First-principles data

hybrid DFT (HSE06) run on CoO6SrW (C2, #5) finished: sizes of the largest moments within atomic spheres (Co) = 0.98 μB